Computed values

GaO in #44 was studied in r2SCAN+rVV10, where its energy of formation equals -1.75 eV per atom.
Hf3Ni2IrAl3 in P-62m was studied in r2SCAN meta-GGA, where its energy of formation equals -0.74 eV per atom.